tetragonal Cd3BeS4 (I-42m, no. 121), cadmium-site praseodymium, site 2a at 0 0 0, in the growth that favours it most | r2SCAN with HSE06 band edges | defect formation energy of the +1 charge state for EF at the valence band edge: -0.68 eV | defect formation energy of the 0 charge state for EF at the valence band edge: 2.00 eV | defect formation energy of the -1 charge state for EF at the valence band edge: 5.50 eV
orthorhombic EuI2 (Pnma, no. 62) | r2SCAN+rVV10 | C11: 36.5 GPa | C12: 14.0 GPa | C13: 13.2 GPa | C22: 25.9 GPa | C23: 12.8 GPa | C33: 45.5 GPa
orthorhombic AlPO4 (Pna21, no. 33) | r2SCAN+rVV10 | net magnetic moment μ: 0.0 μB/atom
orthorhombic MgVO3 (Cmcm, no. 63), at 600 K | r2SCAN+U | 50% thermal conductivity accumulation frequency at 100 nm grain size: 102 cm^-1 | 90% thermal conductivity accumulation frequency at 100 nm grain size: 527 cm^-1
SbO2(OH) (P-1) | r2SCAN+D4 | calculated density: 5.00 g cm⁻³ | formation energy with respect to competing phases: 37 meV per atom
C5H11O6P (P-1) | r2SCAN+rVV10 | G: 5.5 GPa | Young's modulus E: 14.5 GPa | Poisson ratio: 0.32 | calculated density: 1.65 g cm⁻³ | incompressibility K: 12.2 GPa | elastic anisotropy (universal index): 2.3
Hf2Fe3Ir (R-3m) | r2SCAN | ε″ (interband, 3 eV): 17 | ε″ (interband, 5 eV): 8.7
tetragonal MnGaRuO6 (P42nm, no. 102) | r2SCAN+U | ρλ product along the least favorable axis: 899 ×10⁻¹⁶ Ω m² | transport spin polarization: 51 %